Formula; Symmetry; Theory; Result
PdHg4; Im-3m; r2SCAN; "energy above hull 0.0 meV/atom; cohesive energy 1.32 eV/atom; states at Fermi level 0.23 per eV per atom; unenhanced Sommerfeld coefficient 2.70 mJ/(mol K²); density 12.17 g/cm³; formation energy with spin-orbit coupling -0.151 eV/atom"
CoGeNi2; I4/mmm, #139; r2SCAN; "energy above hull 75 meV/atom; cohesive energy 4.60 eV/atom; states at Fermi level 0.72 per eV per atom; unenhanced Sommerfeld coefficient 6.84 mJ/(mol K²); density 9.20 g/cm³"